Formula	Functional	Remark	Result	expt.
ZnTe (100) (F-43m)/GaSb (100) (F-43m) heterojunction, fit 2	r2SCAN+rVV10	this method missed its lab check	conduction band lineup (ZnTe measured from GaSb) 0.86 eV	the interface of GaSb with ZnTe: conduction band offset = 1.25 eV (ZnTe's edge is the higher, (110) face, crystalline ZnTe on GaSb(110), photoemission)
PbSe (110) (Fm-3m)/Ga2AsP (112) (P-4m2) [zincblende (110)] heterojunction	r2SCAN+rVV10 with HSE06 band edges	-	conduction band lineup (PbSe measured from Ga2AsP) -1.27 eV	-